Computed values

## PtPd2Zn6 [C2/m], -2.25% biaxial strain in the (001) plane
r²SCAN results
largest Pd–ligand distance in the first coordination shell: 2.828 angstrom
strain perpendicular to the (001) plane: 3.620 %